First-principles data

compound; symmetry; theory; remark; result
Ge1 Sc2 Te4; R-3m; r2SCANh; -; net magnetic moment 0.00 μB per formula unit
Al1 La6 Mg22; Fm-3m; r²SCAN; -; magnetic moment 0.00 μB/formula unit
Mn1 Ru5 Sn6; C2/m; HISS; another spin order may be lower; magnetic moment 7.67 μB per formula unit
As1 Li1 Pd1 Rh1; P4/nmm; r²SCAN; the magnetic order is undecided; net moment 0.00 μB/formula unit
Fe13Rh6Pd7; R-3; GGA-PBE; another spin order may be lower; total magnetic moment 45.58 μB per formula unit
GaNbO4 (gallium niobate); C2/m; r²SCAN; -; total spin moment 0.00 μB per formula unit
Ge2 Rh2 Zn1; P-3m1; r²SCAN; -; total magnetic moment per formula unit 0.00 μB
V2OBr2; I4/mmm; r2SCAN+U; -; total magnetic moment 0.00 μB per formula unit